Calculated properties

We ran Boltzmann equation in the hybrid HSE06 on FeB2 in Pnma and found that its share of the lattice thermal conductivity that is tunnelling between modes at 300 K by the Boltzmann equation in HSE06 is 0.42 %, its ratio of the best direction's lattice thermal conductivity to the worst's at 300 K by the Boltzmann equation in HSE06 is 1.09, its lattice thermal conductivity in its worst direction at 300 K by the Boltzmann equation in HSE06 is 52.63 W/(m K), its mean width of the phonons, as a share of their frequency, at 300 K by the Boltzmann equation in HSE06 is 0.41 % and its mean lattice thermal conductivity in HSE06 at 300 K is 54.99 W/(m K). We ran HSE06 + spin-orbit coupling on the GaN/Ga0.8125Al0.1875N heterojunction, (0001) orientation, at the in-plane lattice constant of ZnO (remark: this method failed a lab check: barrier for holes) and found that its hole barrier from the first layer into the second is 0.109 eV. When Ba3Ga3NbSi2O14 in P321 is calculated with r2SCAN meta-GGA, the field gradient Vzz (Si) is -2.36 ×10²¹ V/m² and the field gradient's asymmetry (Si) is 0.00. When a two-dimensional (2D) nanosheet of Nb2Mo2O11 in R-3m (2 ML) is calculated with MACE-MPA-0+D3(BJ) (machine-learned potential), the cleavage energy is 0.50 J/m².